Calculated properties

intermetallic YScPt4In2 (No. 187) by r2SCAN -> indium 5s occupation number per atom 1.2, normalized first moment of the occupied In 5s projected density of states about E_F -6.31 eV, indium 5p occupation number per atom 2.2, normalized first moment of the occupied In 5p projected density of states about E_F -3.54 eV